Calculated properties

We ran r2SCAN on CsBa<sub>7</sub>Zr<sub>8</sub>O<sub>24</sub> (space group Pm-3m, #221) and found that its volume of the unit cell is 598.8 Å³ and its number of formula units Z is 1.
When InGa5SbAs5 (space group P3m1) is calculated with PBEsol, the unit-cell volume is 295.0 Å³ and the number of formula units Z is 1.
We ran r2SCAN+rVV10 on TlCuSe (space group P4/nmm, #129) and found that its volume of the unit cell is 134.3 Å³, its number of atoms in the cell is 6 and its volume per atom is 22.39 Å³.
We ran r2SCAN+U on SrFeSi4O10 (space group P4/ncc) and found that its volume of the unit cell is 872.3 Å³ and its number of formula units Z is 4.
We ran PET-OMAD-S (machine-learned potential) on Mg<sub>2</sub>SnSiAs<sub>4</sub> (space group I-4, #82) and found that its cell volume V is 406.8 Å³, its number of atoms in the cell is 16 and its volume per atom is 25.42 Å³.
When Rh<sub>2</sub>Zn<sub>3</sub> (space group P4/m, #83) is calculated with r2SCAN, the unit cell volume (10 atoms) is 134.6 Å³ and the volume per atom is 13.46 Å³.
We ran r2SCAN+SOC on IrRhPt<sub>10</sub> (space group I4/mmm, #139) and found that its conventional cell volume (24 atoms) is 361.9 Å³.
We ran PET-OMAD-S (machine-learned potential) on AuAg<sub>2</sub>In (space group P4/mmm, #123) and found that its unit cell volume (4 atoms) is 71.21 Å³ and its volume per atom is 17.80 Å³.
When W2MoSeS3Te2 (space group Cm) is calculated with rev-vdW-DF2, the volume of the conventional unit cell is 374.8 Å³ and the number of formula units Z is 2.
We ran PBE+D3(BJ) on 3R-NbS2 (space group R3m) and found that its volume of the conventional unit cell (hexagonal axes, Z = 3) is 166.5 Å³.
We ran r2SCAN on In2AsBi (space group P-4m2) and found that its cell volume (Z = 1) is 106.0 Å³.
We ran r2SCAN+D3(BJ) on ordered Hf<sub>0.75</sub>Zr<sub>0.25</sub>Se<sub>2</sub> (space group C2/m, #12) and found that its unit cell volume is 604.6 Å³ and its number of atoms in the cell is 24.